{"compound": "SnGe3Se3Te", "space_group": "Cm, monoclinic", "method": "DFT-PBEsol", "volume of the unit cell [Å³]": 385.0, "number of atoms in the cell": 16}
{"compound": "WSc6O12", "space_group": "R-3, rhombohedral", "method": "hybrid DFT (HSE06)", "volume of the unit cell (hexagonal axes) [Å³]": 643.7, "number of atoms in the cell": 57}